DFT results

## Rb₂GeTeO₆ (R3)
DFT-r2SCAN results
total spin moment: 0.00 μB/formula unit